[HSE06 hybrid DFT] CuV5O12 [C2]: calculated energy gap = 1.72 eV
[r2SCAN+rVV10] cubic NaBr(100) on a tetragonal Ba2SnO4(001) substrate: work of separation (WoS) = 0.641 J/m^2, minimum atom–atom distance between film and substrate = 2.47 Å, interface dipole = 2.07 eV
[r2SCAN+rVV10] P63mc Ru7B3(10-10) on Pnma GeSe(100) (remark: this method failed a lab check: work of separation): work of separation (WoS) = 2.64 J/m^2
[GAM] cristobalite-type AlPO4 [#82]: calculated Eg (direct) = 5.506 eV
[r2SCAN shifted to the HSE06 gap + spin-orbit coupling] PaRhSbH [#156]: no(589 nm) = 4.10, refractive index nc at 589 nm = 4.36
[r2SCAN+rVV10] 2H-WSe2 [#194]: shortest W–Se bond length = 2.53 Å
[r2SCAN meta-GGA] Sr3CaRh [C2/m]: unscreened plasma energy of the conduction electrons = 2.42 eV, minimum principal-axis bare plasma energy ħω_p,min = 2.33 eV, lowest volume plasmon energy Ep = 5.58 eV, −ε1/ε2 at 633 nm = 0.57, absorptance averaged over the solar spectrum in the opaque limit = 41 %, VLT (10 nm film) = 49 %
[SevenNet-l3i5 (machine-learned potential)] Cs2Mn4Se3S [#38] (remark: not the ground state; doubtful: it relaxed to a cell whose proportions differ from the given one's by over 8%): lowest q = 0 optical phonon frequency ν_opt (minus sign if imaginary) = 25.96 1/cm
[r2SCAN + spin-orbit coupling] Fe2Ni9Ag [P4/mmm]: spin magnetization = 1.06 T
[optB88-vdW] NbWS3Se [Pm], sheet, 2 layers (remark: doubtful): work function Φ = 5.76 eV
[DFT (PBEsol)] SnSi3 [#59], under biaxial strain of -2.25% in the (010) plane: E(ε) − E(0) = 12.03 meV/atom, half-trace of the in-plane stress tensor (compression negative) = -3.467 GPa
[Meep, on r2SCAN+rVV10] Ag3TiTe4 [#65]: wire-grid ER (365 nm) = 23.7 dB, wire grid polariser transmission at 365 nm = 66 %
[r2SCAN+rVV10] AuSn3Te4 [#160]: calculated energy gap = 0.00 eV
[phonons at Γ and the response to a field (r2SCAN+rVV10)] CdAs2 [#92], temperature: 300, bands: hse06, carriers: holes, doping: 19: static relative permittivity supplied to AMSET = 12.5, effective polar optical phonon energy ħω_po = 16 meV
[r2SCAN and r2SCAN+rVV10] AgIn5Te8 [P-42m] (remark: signs depend on the cell's orientation): linear EO (Pockels) coefficient r41 = 7.22 pm/V, linear EO (Pockels) coefficient r63 = 6.75 pm/V
[r2SCAN meta-GGA] CaY2Mg6 [P6/mmm]: real permittivity ε′ at 633 nm = -7.4, imaginary permittivity ε″ at 633 nm = 12
[HSE06 hybrid DFT] GdS2 [#14]: calculated energy gap = 1.06 eV
[r2SCAN+U] FeTiSbO6 [#102]: calculated Eg (direct) = 2.16 eV, calculated electronic band gap Eg with SOC included = 2.16 eV
[DFT-LDA] MgBiO3 [#146] (remark: doubtful: it includes the strain energy of another functional's geometry): formation energy per atom = -2.00 eV per atom
[r2SCAN meta-GGA] Ni3Pt2Cu2 [#12]: mean atomic volume = 12.3 A^3/atom
[r2SCAN+rVV10] CsAgO [#139], temperature: 300 K: frequency ω at which the normalized cumulative κL of 100 nm grains reaches 50% = 35 1/cm, frequency ω at which the normalized cumulative κL of 100 nm grains reaches 90% = 71 1/cm
[r2SCAN+rVV10] C5H3ClCuN2O2 [Pbcm]: EFG tensor eigenvalue Vzz for Cl = 5.70 ×10²¹ V/m², chlorine electric field gradient (EFG) asymmetry parameter = 0.39, Cl quadrupolar coupling constant CQ (absolute value) = 11.3 MHz, highest NQR transition frequency for Cl = 5.77 MHz
[r2SCAN meta-GGA] Na2LaYS4 [P2/m]: energy above the ground-state hull = 12 meV/atom, cohesion energy = 4.88 eV per atom, ρ = 3.46 g/cc
[r2SCAN + spin-orbit coupling] NbSb2 [C2/m] (remark: The undoped crystal's own electrons and holes change the coefficient by 10 μV/K or more up to 10²⁰ per cm³ at 300 K, up to 10²¹ at 600 K and up to 10²¹ at 900 K, and the second set's often at heavier doping and lower temperature too. Those values, of which some even have their sign reversed, hang on the overlap, and on giving electrons and holes the same relaxation time. HSE06 gives these bands no gap): intrinsic Seebeck coefficient at 300 K = -4 μV/K, intrinsic Seebeck coefficient at 600 K = -18 μV/K, intrinsic Seebeck coefficient at 900 K = -19 μV/K
[r2SCAN meta-GGA] CsVTe3 [#20], in the CsVSe3 lattice: mean distance to the closest neighbouring atom = 2.727 Å, mean first-shell distance ⟨R⟩ for the Te site = 2.557 Å
[r2SCAN meta-GGA] BaBiO2I [#63], (010) surface plane, terminated by half a layer of I over Ba and Bi, from the bulk band edges: surface ionisation energy = 6.68 eV
[r2SCAN+rVV10] cubic ScAl3(100) on a chalcopyrite MgGeP2(001) substrate: minimum atom–atom distance between film and substrate = 2.34 Å
[r2SCAN meta-GGA] Nd3Si2S8Br [#15]: stiffness coefficient c44 = 33.1 GPa, stiffness coefficient c55 = 13.1 GPa, stiffness coefficient c66 = 20.6 GPa, stiffness coefficient c15 = 3.1 GPa, stiffness coefficient c25 = -7.3 GPa, stiffness coefficient c35 = -16.2 GPa
[r2SCAN with HSE06 band edges] BaSb2B2O7 [#155], Co at the Sb position: (+/0) donor level below the conduction band = 3.42 eV, (0/-) acceptor level above the valence band = 2.17 eV, (0/-) acceptor level below the conduction band = 1.42 eV
[r2SCAN meta-GGA] Y3GaSn2 [#62]: net magnetization = 0.06 μ_B/atom
[HSE06 hybrid DFT] BaZn(BO3)F [#174], Zn 2p3/2 photoelectron line: core-level-to-VBM binding energy difference = 1016.52 eV
[r2SCAN meta-GGA] Ca4ZrNb3N8 [#166]: EFG tensor eigenvalue Vzz for Zr = 1.07 ×10²¹ V/m², zirconium electric field gradient (EFG) asymmetry parameter = 0.00, Zr quadrupolar coupling constant CQ (absolute value) = 4.57 MHz, highest NQR transition frequency for Zr = 1.37 MHz, EFG tensor eigenvalue Vzz for Nb = 2.24 ×10²¹ V/m², niobium electric field gradient (EFG) asymmetry parameter = 0.66